Simulation summary

Calculations on SrCu2F8 [C2/m] with r2SCAN+rVV10 yield an energy above hull (E_hull) of 108 meV atom⁻¹, an atomization energy per atom of 3.87 eV atom⁻¹ and a density of 4.04 g/cm3.
With r²SCAN, we obtain for BaCuSeF [P4/nmm] an energy above hull (E_hull) of 0.0 meV atom⁻¹, an atomization energy per atom of 4.59 eV atom⁻¹ and a density of 6.07 g/cm3.
With r²SCAN, we obtain for YBi2O4Cl [P4/mmm] an energy above hull (E_hull) of 0.0 meV atom⁻¹, an atomization energy per atom of 4.90 eV atom⁻¹, a density of 7.52 g/cm3 and a formation energy per atom including spin-orbit coupling of -2.126 eV atom⁻¹.
Calculations on NaAg2GaF6 [P2_1/c] with r²SCAN yield an energy above hull (E_hull) of 0.0 meV atom⁻¹, an atomization energy per atom of 3.77 eV atom⁻¹ and a density of 5.43 g/cm3.
Calculations on Sr3CoTa2O9 [P-3m1] with r2SCAN+U yield an energy above hull (E_hull) of 0.0 meV atom⁻¹, a density of 7.08 g/cm3 and a formation energy per atom including spin-orbit coupling of -3.138 eV atom⁻¹.
Calculations on K2LiPaO4 [P2/m] with r²SCAN yield an energy above hull (E_hull) of 64 meV atom⁻¹, an atomization energy per atom of 5.33 eV atom⁻¹, a density of 5.13 g/cm3 and a formation energy per atom including spin-orbit coupling of -2.717 eV atom⁻¹.
With r²SCAN, we obtain for HfZrIr2As2 [Pm] an energy above hull (E_hull) of 0.0 meV atom⁻¹, an atomization energy per atom of 6.37 eV atom⁻¹, a density of 11.7 g/cm3 and a formation energy per atom including spin-orbit coupling of -1.023 eV atom⁻¹.
Calculations on KCu5V3O13 [P-1] with r2SCAN+U yield an energy above hull (E_hull) of 3 meV atom⁻¹ and a density of 4.50 g/cm3.
With r2SCAN+rVV10, we obtain for CaSnSiS4 [P21/m] an energy above hull (E_hull) of 55 meV atom⁻¹, an atomization energy per atom of 4.40 eV atom⁻¹, a density of 3.27 g/cm3 and a formation energy per atom including spin-orbit coupling of -1.141 eV atom⁻¹.
Calculations on AgVI3 [R-3] with r2SCAN+U+rVV10 yield an energy above hull (E_hull) of 24 meV atom⁻¹, a density of 5.61 g/cm3 and a formation energy per atom including spin-orbit coupling of -0.531 eV atom⁻¹.
With r2SCAN+rVV10, we obtain for RbGeClF2 [P2_1/m] an energy above hull (E_hull) of 66 meV atom⁻¹, an atomization energy per atom of 3.88 eV atom⁻¹ and a density of 3.39 g/cm3.
With r2SCAN+rVV10, we obtain for GeAsP [C2] an energy above hull (E_hull) of 60 meV atom⁻¹, an atomization energy per atom of 3.53 eV atom⁻¹ and a density of 3.89 g/cm3.
With r2SCAN+rVV10, we obtain for NpICl3 [P21/m] an energy above hull (E_hull) of 151 meV atom⁻¹, an atomization energy per atom of 3.94 eV atom⁻¹, a density of 4.69 g/cm3 and a formation energy per atom including spin-orbit coupling of -1.866 eV atom⁻¹.
With r²SCAN, we obtain for Cs2NaCuF6 [Fm-3m] an energy above hull (E_hull) of 0.0 meV atom⁻¹, an atomization energy per atom of 3.73 eV atom⁻¹ and a density of 4.78 g/cm3.
With r2SCAN+U, we obtain for Mn15CrO32 [C2/m] an energy above hull (E_hull) of 80 meV atom⁻¹ and a density of 4.37 g/cm3.
Calculations on RuSbTe [P21] with r²SCAN yield an energy above hull (E_hull) of 11 meV atom⁻¹, an atomization energy per atom of 4.07 eV atom⁻¹, a density of 8.67 g/cm3 and a formation energy per atom including spin-orbit coupling of -0.360 eV atom⁻¹. In experiments on RuSbTe (arsenopyrite type, P21/c), the density is 8.87 g/cm³ (298 K, X-ray density).
Calculations on UO2Cl [Cmcm] with r2SCAN+rVV10 yield an energy above hull (E_hull) of 0.0 meV atom⁻¹, an atomization energy per atom of 6.35 eV atom⁻¹, a density of 6.64 g/cm3 and a formation energy per atom including spin-orbit coupling of -3.132 eV atom⁻¹. Experiment gives UO2Cl (phase not stated) a formation enthalpy of -1169.4 kJ/mol (298 K).
Calculations on Rb6CdBr8 [Fm-3m] with r2SCAN+rVV10 yield an energy above hull (E_hull) of 37 meV atom⁻¹, an atomization energy per atom of 2.99 eV atom⁻¹ and a density of 3.41 g/cm3.
With r²SCAN, we obtain for Rb2KPuF6 [C2/m] an energy above hull (E_hull) of 36 meV atom⁻¹, an atomization energy per atom of 4.49 eV atom⁻¹, a density of 4.51 g/cm3 and a formation energy per atom including spin-orbit coupling of -3.392 eV atom⁻¹.
Calculations on Mn3TiO6 [P1] with r2SCAN+U yield an energy above hull (E_hull) of 74 meV atom⁻¹ and a density of 4.69 g/cm3.
Calculations on Rb2ThBr2Cl4 [I4/mmm] with r2SCAN+rVV10 yield an energy above hull (E_hull) of 55 meV atom⁻¹, an atomization energy per atom of 4.12 eV atom⁻¹, a density of 3.91 g/cm3 and a formation energy per atom including spin-orbit coupling of -2.316 eV atom⁻¹.
With r²SCAN, we obtain for BaSrPdO3 [Imm2] an energy above hull (E_hull) of 15 meV atom⁻¹, an atomization energy per atom of 4.97 eV atom⁻¹ and a density of 6.44 g/cm3.
Calculations on C10H8Cl2O3 [Cc] with r2SCAN+rVV10 yield an energy above hull (E_hull) of 261 meV atom⁻¹, an atomization energy per atom of 4.95 eV atom⁻¹ and a density of 1.69 g/cm3.
Calculations on Gd3RuO7 [Cmc2_1] with r²SCAN yield an energy above hull (E_hull) of 0.0 meV atom⁻¹, an atomization energy per atom of 6.44 eV atom⁻¹ and a density of 7.84 g/cm3.
With r²SCAN, we obtain for Tl2BaZnF6 [R-3] an energy above hull (E_hull) of 65 meV atom⁻¹, an atomization energy per atom of 4.04 eV atom⁻¹, a density of 6.65 g/cm3 and a formation energy per atom including spin-orbit coupling of -2.708 eV atom⁻¹.
Calculations on Sr4P2Se [Fd-3m] with r2SCAN+rVV10 yield an energy above hull (E_hull) of 95 meV atom⁻¹, an atomization energy per atom of 4.01 eV atom⁻¹ and a density of 3.17 g/cm3.
Calculations on CsTl2PaBr8 [P2/m] with r2SCAN+rVV10 yield an energy above hull (E_hull) of 82 meV atom⁻¹, an atomization energy per atom of 3.45 eV atom⁻¹, a density of 5.12 g/cm3 and a formation energy per atom including spin-orbit coupling of -1.409 eV atom⁻¹.
With r²SCAN, we obtain for Cu2MgGeSe4 [I-42m] an energy above hull (E_hull) of 18 meV atom⁻¹, an atomization energy per atom of 3.52 eV atom⁻¹ and a density of 4.96 g/cm3.
Calculations on Ba2Zr6BBr17 [I4/m] with r2SCAN+rVV10 yield an energy above hull (E_hull) of 0.0 meV atom⁻¹, an atomization energy per atom of 4.59 eV atom⁻¹ and a density of 4.89 g/cm3.
Calculations on Ce4C2Br5 [Immm] with r2SCAN+rVV10 (remark: One compound that might be among its lowest competing phases, Ce12C6Br17 (structure by analogy, space group C2/c, with 70 atoms in its primitive cell), went uncalculated, so the energy above the hull may be too low) yield an energy above hull (E_hull) of 0.0 meV atom⁻¹.
Calculations on Rb3LiPu2O6 [C2/m] with r2SCAN+U yield an energy above hull (E_hull) of 40 meV atom⁻¹ and a density of 6.73 g/cm3.
Calculations on La6CoCl10 [P-1] with r2SCAN+rVV10 yield an energy above hull (E_hull) of 44 meV atom⁻¹, an atomization energy per atom of 4.84 eV atom⁻¹ and a density of 4.24 g/cm3.